First-principles data

InPbCrF₆ (space group P3)
functional: DFT-LDA
unit cell volume (Z = 1): 123.3 Å³

CsKAuAs (space group Ama2)
functional: SCAN+rVV10
cell volume V: 525.9 Å³
number of formula units Z: 4